DFT (r2SCAN) predicts that Mg2Hf3N5 [R-3m] has a resistivity at 300 K of a square wire 8 nm wide in r2SCAN of 85.7 μΩ cm.

DFT (r2SCAN) predicts that Zr3Sn [Pm-3m] has a resistivity at 300 K of a square wire 8 nm wide in r2SCAN of 76.2 μΩ cm.